DFT-PBEsol predicts that MgAl2O4 in I4/mmm has a unit cell volume of 138.4 Å³, a number of formula units Z of 2 and a volume per atom of 9.886 Å³.

DFT-PBE predicts that Ru6MoSi6 in #191 has a conventional cell volume of 185.7 Å³ and a number of atoms in the cell of 13.

DFT-r2SCAN gives CsIn(HPO4)2 in #14 a conventional cell volume (56 atoms) of 727.4 Å³ and a volume per atom of 12.99 Å³.

PET-OMAD-S (machine-learned potential) predicts that TaIrCu2 in P4/mmm has a cell volume V (4 atoms) of 54.78 Å³.